* hexagonal Pt$_{2}$Ge(10$\bar{1}$0) deposited on hexagonal Pt$_{2}$Si$_{3}$(0001): r²SCAN+rVV10 interface separation energy 3.01 J m-2, minimum distance across the interface d$_{min}$ 2.26 Å, work function difference (Pt$_{2}$Ge minus Pt$_{2}$Si$_{3}$) 0.773 eV
* polar orthorhombic zirconia(100) deposited on cubic tin telluride (100): r²SCAN+rVV10 interface separation energy 0.40 J m-2, minimum distance across the interface d$_{min}$ 2.29 Å, interfacial dipole shift 0.23 eV
* tetragonal Ta$_{4}$N$_{5}$(001) deposited on β-Mn-type Mo$_{3}$Al$_{2}$C(100): r²SCAN+rVV10 interface separation energy 3.70 J m-2, minimum distance across the interface d$_{min}$ 1.95 Å, work function difference (Ta$_{4}$N$_{5}$ minus Mo$_{3}$Al$_{2}$C) -1.43 eV
* cubic aluminum phosphide (110) deposited on tetragonal magnesium fluoride (100): r²SCAN+rVV10 interface separation energy 0.89 J m-2, minimum distance across the interface d$_{min}$ 1.77 Å, interfacial dipole shift 0.53 eV
* tetragonal germanium dioxide (100) deposited on orthorhombic LiC(011): r²SCAN+rVV10 interface separation energy 0.27 J m-2, minimum distance across the interface d$_{min}$ 2.20 Å, interfacial dipole shift 0.42 eV
* rhombohedral nickel subsulfide (10$\bar{1}$1) deposited on cubic LaMg$_{2}$(110), coincidence cell 4: r²SCAN+rVV10 interface separation energy 2.32 J m-2, minimum distance across the interface d$_{min}$ 2.43 Å, work function difference (Ni$_{3}$S$_{2}$ minus LaMg$_{2}$) 1.21 eV
* P63/mmc Ti2AlC(0001) on P63mc AlN(0001)B, fit 2: r²SCAN+rVV10 (remark: this method failed a lab check: work of separation) interface separation energy 5.09 J m-2
* P21/c Ag2SiS3(10-1) on P3m1 CuScS2(11-20): r²SCAN+rVV10 interface separation energy 0.597 J m-2, minimum distance across the interface d$_{min}$ 2.21 Å, interfacial dipole shift 0.673 eV
* hexagonal aluminum nitride (10$\bar{1}$0) deposited on cubic cesium auride (100): r²SCAN+rVV10 interface separation energy 1.12 J m-2, minimum distance across the interface d$_{min}$ 2.55 Å, interfacial dipole shift 0.433 eV
* cubic zirconium nitride (100) deposited on tetragonal BaNb$_{4}$O$_{6}$(001): r²SCAN+rVV10 interface separation energy 1.46 J m-2, minimum distance across the interface d$_{min}$ 2.28 Å, work function difference (ZrN minus BaNb$_{4}$O$_{6}$) -1.00 eV
* hexagonal zinc oxide (11$\bar{2}$0) deposited on rhombohedral Ba$_{3}$As$_{2}$O$_{8}$(0001): r²SCAN+rVV10 interface separation energy 0.77 J m-2, minimum distance across the interface d$_{min}$ 2.08 Å, interfacial dipole shift 2.46 eV
* B1 potassium fluoride (100) deposited on B2 thallium chloride (110), coincidence cell 2: r²SCAN+rVV10 interface separation energy 0.370 J m-2, minimum distance across the interface d$_{min}$ 2.85 Å, interfacial dipole shift -0.943 eV